crystal	space group	method	remark	result
Sn4AuCs5	P4/n	r2SCAN meta-GGA	-	cell volume V (20 atoms) 1034 Å³; volume per atom 51.69 Å³
VNiO3	R-3	DFT (PBEsol)	doubtful	cell volume V (hexagonal axes, Z = 6) 279.8 Å³
ZrTaMo4	Cmmm	PET-OMat-S (machine-learned potential)	-	cell volume V 204.1 Å³; number of formula units Z 2; volume per atom 17.01 Å³
Ga3InTe4	P3m1	PBE+D3(BJ)	-	cell volume V 249.0 Å³; number of formula units Z 1; volume per atom 31.13 Å³